formula  symmetry  method  remark  result
(C$_{6}$H$_{10}$N$_{2}$)Cl$_{2}$  P-1  r2SCAN+rVV10  -  unit cell volume 191.2 Å³; number of atoms in the cell 20
PtAgRu4  P4/mmm  PBE  -  unit cell volume (Z = 1) 110.3 Å³
AuLi$_{4}$NI$_{2}$  Immm  PET-MAD-S 1.6 (machine-learned potential)  -  unit cell volume (Z = 2) 341.7 Å³
SnSi$_{4}$C$_{5}$  P3m1  MACE-MPA-0 (machine-learned potential)  -  unit cell volume 116.4 Å³; number of formula units Z 1; volume per atom 11.64 Å³
Zr3CoNi  C2/m  r2SCAN  -  unit cell volume 355.8 Å³; number of formula units Z 4
CSi$_{4}$  Imm2  GFN1-xTB (tight binding)  -  unit cell volume 339.8 Å³; number of formula units Z 4
Sc$_{3}$AsSe$_{6}$  C222$_{1}$  r2SCAN+rVV10  -  unit cell volume (80 atoms) 1959 Å³
CdPbTe$_{2}$  R-3m  PBE  -  unit cell volume (hexagonal axes) 380.2 Å³; number of atoms in the cell 12
Ni3Sn-type LaAl3  P63/mmc  PET-MAD-S 1.6 (machine-learned potential)  -  unit cell volume (Z = 2) 179.9 Å³
Li3FeF6  R3  HSE06  -  unit cell volume (hexagonal axes, Z = 3) 300.6 Å³
GeSb$_{2}$Te$_{5}$  C2/m  r2SCAN+rVV10  -  unit cell volume 1188 Å³; number of atoms in the cell 32
Pt$_{3}$Ho  Pm-3m  PBE+D3  -  unit cell volume (Z = 1) 66.88 Å³
1T-ZrS$_{2}$  -  r2SCAN+rVV10  -  unit cell volume 68.52 Å³; number of formula units Z 1; volume per atom 22.84 Å³
Ru$_{2}$La$_{2}$I  P6$_{3}$/mmc  r2SCAN+rVV10  -  unit cell volume 285.7 Å³; number of atoms in the cell 10; volume per atom 28.57 Å³
ZnMgSeTe  R3m  PET-OMat-S (machine-learned potential)  -  unit cell volume (hexagonal axes) 341.2 Å³; number of formula units Z 3; volume per atom 28.43 Å³
TiSiC2  P3m1  r2SCAN  -  unit cell volume 140.3 Å³; number of atoms in the cell 12
Co$_{3}$Ni$_{3}$RuTi  Amm2  MACE-MPA-0 (machine-learned potential)  -  unit cell volume (16 atoms) 190.9 Å³
Mo$_{2}$CrTi$_{3}$N$_{6}$  P-6  PBEsol  -  unit cell volume 119.8 Å³; number of atoms in the cell 12; volume per atom 9.980 Å³
CsLiNpO3  Cmcm  r2SCAN+U  -  unit cell volume 421.0 Å³; number of formula units Z 4
MgBa$_{2}$H$_{6}$  Fm-3m  PBEsol  -  unit cell volume (36 atoms) 502.6 Å³
Zn$_{4}$Te$_{3}$Se  R-3m  r2SCAN+D3(BJ)  -  unit cell volume (hexagonal axes, 48 atoms) 1285 Å³
SnIn$_{6}$Cu$_{3}$TlSe$_{13}$  R3  r2SCAN+rVV10  -  unit cell volume (hexagonal axes, Z = 3) 1946 Å³
HfSiC2  P3m1  MACE-MPA-0 (machine-learned potential)  doubtful: it relaxed to a cell whose proportions differ from the given one's by over 8%  unit cell volume 52.10 Å³; number of atoms in the cell 4
Hf$_{2}$Ge  I4/mcm  LDA  -  unit cell volume (Z = 4) 220.4 Å³; volume per atom 18.37 Å³